Simulation summary

- Cl6 Ti2 V1 (C2/m): r2SCAN+U+rVV10 electron effective mass 19.00 electron masses
- Ba2 Ca1 N4 W1 (Fddd), p-type conduction: HSE06 + SOC Seebeck coefficient at 600 K (doping 1e+18 per cm³) 678 μV/K, Seebeck coefficient at 600 K (doping 1e+19 per cm³) 480 μV/K, Seebeck coefficient at 600 K (doping 1e+20 per cm³) 284 μV/K, Seebeck coefficient at 600 K (doping 1e+21 per cm³) 100 μV/K
- Eu1 Ge1 S4 Zn1 (Fddd): r2SCAN band centre from the Fermi level (filled shells, Ge 4s) -11.48 eV, electrons per atom (filled shells, Ge 4p) 2.1, electrons per atom (filled shells, S 3p) 4.7, band centre from the Fermi level (filled shells, S 3p) -4.01 eV
- C17H15PO4 (P1): r2SCAN+D3(BJ)-ATM (remark: doubtful: the cell isn't fully relaxed) hole mass (harmonic mean over directions) 3.334 m_e
- magnesium metagermanate ilmenite, -2% uniaxial strain along [0001]: PBEsol lowest optical phonon at the zone centre (negative if imaginary) 201.1 cm⁻¹, mean electronic relative permittivity 3.682, long-wavelength refractive index (mean over directions) 1.919, birefringence (extraordinary less ordinary index) -0.102; vs measured: unstrained MgGeO3 (phase not stated): refractive index = 1.741 (at 589 nm, least principal value)
- amorphous Si48C38H14 at 2.254 g/cm³: r2SCAN with HSE06's shift (remark: a learned potential made the glass; this method failed a lab check: refractive index) refractive index at 633 nm 2.765
- Hf5 N8 Sc3 (R-3m): r2SCAN interband ε2 (3 eV) 0.68, interband ε2 (5 eV) 4.1
- La2 Na2 O10 Ti3 (I4/mmm): r2SCAN + SOC valence spin splitting 0.00 meV, valence spin splitting coefficient α 0.00 eV Å, conduction spin splitting 0.00 meV, conduction spin splitting coefficient α 0.00 eV Å